Computed values

PBE gives CdCN2 (cadmium cyanamide) (R-3m) (compare: mixture) a DFT-PBE energy gap Eg of 2.30 eV.

PBE predicts that eta-W3Ni3C (compare: mixture) has a DFT-PBE energy gap Eg of 0.00 eV.

PBE predicts that TaVH3 (Cmme) (compare: mixture) has a DFT-PBE energy gap Eg of 0.00 eV.